Calculations on a dilute solid solution of nickel in eta-AuSn<sub>4</sub> (Ccce) with r2SCAN (remark: it replaces Au) yield an enthalpy of solution at saturation of 0.08 eV and a misfit volume ΔV of -12.2 Å³ per solute atom.

With r2SCAN, we obtain for a dilute solid solution of yttrium in NiPt<sub>3</sub> (P4/mmm) (remark: it replaces Pt) an enthalpy of solution at saturation of 1.31 eV and a misfit volume ΔV of 8.1 Å³ per solute atom.

With r2SCAN, we obtain for a dilute solid solution of gallium in CuGe<sub>2</sub>Zr (P4/nmm) (remark: it replaces Cu) an enthalpy of solution at saturation of -0.12 eV and a misfit volume ΔV of 2.2 Å³ per solute atom.

Calculations on a dilute Y solute in Mn2CoSn (Imm2) with r2SCAN (remark: it replaces Co) yield an enthalpy of solution at saturation of 2.21 eV, a misfit volume ΔV of 22.9 Å³ per solute atom and a solute magnetic moment of 0.2 μB.

Calculations on a dilute solid solution of bismuth in CaF2-type NiSi<sub>2</sub> with r2SCAN (remark: it replaces Si) yield an enthalpy of solution at saturation of 3.02 eV and a misfit volume ΔV of 19.4 Å³ per solute atom.

With r2SCAN, we obtain for a dilute Y solute in Ti5Si3 (P63/mcm) (remark: it replaces Ti) an enthalpy of solution at saturation of 0.90 eV and a misfit volume ΔV of 11.5 Å³ per solute atom.

With r2SCAN, we obtain for a dilute B<sub>Si</sub> center in CoHfSi (Pnma) an enthalpy of solution at saturation of 0.93 eV and a misfit volume ΔV of -7.3 Å³ per solute atom.

Calculations on a dilute Si solute in Hf2PdSb3 (P-4m2) with r2SCAN (remark: it replaces Pd) yield an enthalpy of solution at saturation of -0.46 eV and a misfit volume ΔV of -2.6 Å³ per solute atom.